Calculated properties

1. Ba2LaBiO6 in C2/m, uniaxially strained by -1.5% along [010]: HSE lowest ω_opt(Γ) (< 0 if imaginary) 46.38 cm⁻¹
2. FeCo2Mg4 in I4/mmm: MACE-MPA-0 (machine-learned potential) lowest ω_opt(Γ) (< 0 if imaginary) -102.4 cm⁻¹
3. ZrTiSi in I4/mmm: PET-OMat-S (machine-learned potential) lowest ω_opt(Γ) (< 0 if imaginary) 135.4 cm⁻¹
4. Sr2SnPbSi in Pm: GGA-PBEsol lowest ω_opt(Γ) (< 0 if imaginary) 49.96 cm⁻¹
5. GaB2N2P in I-4m2, under an applied pressure of 6 GPa: r²SCAN lowest ω_opt(Γ) (< 0 if imaginary) 210.2 cm⁻¹, average lattice thermal conductivity at 300 K 51.46 W/(m·K), κ_lat ⊥ c at 300 K 60.86 W/(m·K), mean phonon thermal conductivity κ_ph at 300 K, excluding phonon-isotope scattering 55.06 W/(m·K)
6. 2H-vanadium(IV) sulfide: r²SCAN+D3(BJ) lowest ω_opt(Γ) (< 0 if imaginary) 32.89 cm⁻¹
7. NbPt2 in Immm, uniaxially strained by +3% along [010]: optB88-vdW lowest ω_opt(Γ) (< 0 if imaginary) 90.42 cm⁻¹
8. Cs4TlBr5 in I4, +1% biaxial strain in the (001) plane: r²SCAN lowest ω_opt(Γ) (< 0 if imaginary) 28.63 cm⁻¹, mean clamped-ion dielectric constant 2.685, directionally averaged long-wavelength refractive index 1.639, birefringence (n_e − n_o) 0.003
9. Ru3AgNi2 in P3m1: HSE (remark: doubtful) lowest ω_opt(Γ) (< 0 if imaginary) 38.21 cm⁻¹
10. Ag2InGaO4 in P-3m1: GGA-PBEsol lowest ω_opt(Γ) (< 0 if imaginary) 30.81 cm⁻¹
11. BiNO2F6 in Cmmm, under an applied pressure of 1.5 GPa: SevenNet-l3i5+D3(BJ) (machine-learned potential) lowest ω_opt(Γ) (< 0 if imaginary) -46.78 cm⁻¹
12. Sr2Ca2Mg2AsP3 in Cm, +0.75% shear deformation between [001] and [010]: r²SCAN lowest ω_opt(Γ) (< 0 if imaginary) 84.12 cm⁻¹
13. HgZn4SSe4 in I-4m2: Stillinger-Weber (force field) lowest ω_opt(Γ) (< 0 if imaginary) 47.46 cm⁻¹
14. Ni2C in Pnnm: HSE lowest ω_opt(Γ) (< 0 if imaginary) 103.1 cm⁻¹
15. C6H4BCl3N2Se in C2/m: PET-OMAD-S+D3(BJ) (machine-learned potential) lowest ω_opt(Γ) (< 0 if imaginary) 48.06 cm⁻¹
16. SrTaP2O8 in C2/m: PET-OMat-S (machine-learned potential) lowest ω_opt(Γ) (< 0 if imaginary) 32.59 cm⁻¹
17. B2NP in P3m1, +3% biaxial strain in the (10-10) plane, other dimensions held: GGA-PBEsol lowest ω_opt(Γ) (< 0 if imaginary) 275.1 cm⁻¹
18. CuAu-ordered GaAlAs2: GGA-PBEsol lowest ω_opt(Γ) (< 0 if imaginary) 83.45 cm⁻¹, average lattice thermal conductivity at 300 K 37.09 W/(m·K), κ_lat ⊥ c at 300 K 38.10 W/(m·K), κ_L,c(300 K) 35.08 W/(m·K), mean phonon thermal conductivity κ_ph at 300 K, excluding phonon-isotope scattering 37.59 W/(m·K); vs expt.: Al0.5Ga0.5As (alloy, F-43m): thermal conductivity = 11 W/(m K) (alloy)
19. Sn4SiGe5 in Imm2, under biaxial strain of -1% in the (010) plane: r²SCAN lowest ω_opt(Γ) (< 0 if imaginary) 38.75 cm⁻¹
20. Ir5Ni in P4/mmm, -2% biaxial strain in the (110) plane: HSE lowest ω_opt(Γ) (< 0 if imaginary) 83.22 cm⁻¹
21. BiTeS2 in C2: LDA lowest ω_opt(Γ) (< 0 if imaginary) 33.24 cm⁻¹
22. Pd2Ni in I4/mmm, uniaxially strained by +1% along [001]: r²SCAN (remark: doubtful: the result may have an error that comes from the set-up or the analysis) lowest ω_opt(Γ) (< 0 if imaginary) -55.50 cm⁻¹
23. HfPd9Ga2 in P4/mmm: PET-MAD-S 1.6 (machine-learned potential) lowest ω_opt(Γ) (< 0 if imaginary) 59.83 cm⁻¹
24. SrGeSSe in P4/mmm: WC lowest ω_opt(Γ) (< 0 if imaginary) -180.8 cm⁻¹